Fe2Co3Al (space group Cmmm) by r2SCAN => net moment m per formula unit 10.00 Bohr magnetons
CoBe (space group Pm-3m) by PBE => net moment per formula unit 0.37 μB